Calculations on ScAlO3 (R3m) with DFT (r2SCAN) yield a high-frequency dielectric constant of 3.76, a lowest zone-center optical phonon frequency of 212 1/cm and a highest phonon frequency at Γ with the non-analytical term correction of 797 1/cm.

With DFT (r2SCAN), we obtain for TlGeI2Cl (Cm) a high-frequency dielectric constant of 7.86.

Calculations on AgPbMgF5 (Pm) with DFT (r2SCAN) yield a high-frequency dielectric constant of 2.94, a lowest zone-center optical phonon frequency of 48 1/cm, a highest phonon frequency at Γ with the non-analytical term correction of 535 1/cm and an inverse effective dielectric constant (1/ε∞ − 1/ε_0) of 0.261.

With DFT (r2SCAN), we obtain for Ba2LaVO6 (Cmc21) a high-frequency dielectric constant of 3.53, a lowest zone-center optical phonon frequency of 55 1/cm, a highest phonon frequency at Γ with the non-analytical term correction of 856 1/cm and an average polar-mode frequency ⟨ω⟩ of 126 1/cm.

With DFT (r2SCAN), we obtain for LaTe2O5Cl (P-1) a high-frequency dielectric constant of 4.22.

With DFT (r2SCAN), we obtain for CaGeF6 (R-3) a high-frequency dielectric constant of 1.97, a lowest zone-center optical phonon frequency of 97 1/cm and a highest phonon frequency at Γ with the non-analytical term correction of 684 1/cm.

With DFT (r2SCAN), we obtain for KVMoO6 (Cm) a high-frequency dielectric constant of 3.77.

With DFT (r2SCAN), we obtain for NaAgBr2 (P4/mmm) a high-frequency dielectric constant of 3.95, a frequency of the lowest-lying optical mode of 40 1/cm, a highest phonon frequency at Γ with the non-analytical term correction of 193 1/cm and a frequency ω for in-phase motion of silver and its periodic copies of 57 1/cm.